First-principles data

Zn4SeS2Te in Pmm2 by DFT-r2SCAN (remark: doubtful: it includes the strain energy of another functional's geometry) => mixing enthalpy with respect to Pmm2 Zn4Se3Te and Pmm2 Zn4S3Te 5.849 meV/atom